With r²SCAN, we obtain for ZnPd3La2 [Fmmm] a real part of the dielectric constant at a wavelength of 633 nm of 1.3 and an imaginary part of the relative permittivity at 633 nm of 14.

With r²SCAN, we obtain for CoAuAl2 [P4/mmm] a real part of the dielectric constant at a wavelength of 633 nm of -1.2 and an imaginary part of the relative permittivity at 633 nm of 20.

Calculations on GaPtNiTi [I-4m2] with r²SCAN yield a real part of the dielectric constant at a wavelength of 633 nm of 13 and an imaginary part of the relative permittivity at 633 nm of 24.

With r²SCAN, we obtain for Sn3GaIr2Ca2 [Cm] a real part of the dielectric constant at a wavelength of 633 nm of 0.02 and an imaginary part of the relative permittivity at 633 nm of 14.

With r²SCAN, we obtain for Al4Ti2C5 [R-3m] a real part of the dielectric constant at a wavelength of 633 nm of 1.5 and an imaginary part of the relative permittivity at 633 nm of 12.

With r²SCAN, we obtain for W3B2 [Immm] a real part of the dielectric constant at a wavelength of 633 nm of 1.7 and an imaginary part of the relative permittivity at 633 nm of 28.

Calculations on SrSb5 [C2/m] with r2SCAN+rVV10 yield a real part of the dielectric constant at a wavelength of 633 nm of -8.7 and an imaginary part of the relative permittivity at 633 nm of 24.

Calculations on Zr3Pt3Zn2Al [Amm2] with r²SCAN yield a real part of the dielectric constant at a wavelength of 633 nm of 5.2 and an imaginary part of the relative permittivity at 633 nm of 28.

With r²SCAN, we obtain for Zn15Cu2Ca2 [R-3m] a real part of the dielectric constant at a wavelength of 633 nm of -12 and an imaginary part of the relative permittivity at 633 nm of 19.

With r²SCAN, we obtain for IrVTa2 [Fm-3m] a real part of the dielectric constant at a wavelength of 633 nm of -6.1 and an imaginary part of the relative permittivity at 633 nm of 38.

With r²SCAN, we obtain for Al2Mo [Cmcm] a real part of the dielectric constant at a wavelength of 633 nm of 16 and an imaginary part of the relative permittivity at 633 nm of 14.

With r²SCAN, we obtain for Pd2IrLa3 [Cmmm] a real part of the dielectric constant at a wavelength of 633 nm of 4.4 and an imaginary part of the relative permittivity at 633 nm of 19.

Calculations on PtNiY [P-62m] with r²SCAN yield a real part of the dielectric constant at a wavelength of 633 nm of -1.2 and an imaginary part of the relative permittivity at 633 nm of 22.

With r²SCAN, we obtain for Zr9S2 [I41/amd] a real part of the dielectric constant at a wavelength of 633 nm of -1.4 and an imaginary part of the relative permittivity at 633 nm of 23.

Calculations on InPdLa4 [C2/c] with r²SCAN yield a real part of the dielectric constant at a wavelength of 633 nm of -8.2 and an imaginary part of the relative permittivity at 633 nm of 21.

Calculations on Y5Mg4Ru [P4/mmm] with r²SCAN yield a real part of the dielectric constant at a wavelength of 633 nm of -2.1 and an imaginary part of the relative permittivity at 633 nm of 15.